DFT results

[GGA-PBE] orthorhombic SrPbRu2O6 (Pmn2_1): volume of the unit cell = 250.6 Å³, number of atoms in the cell = 20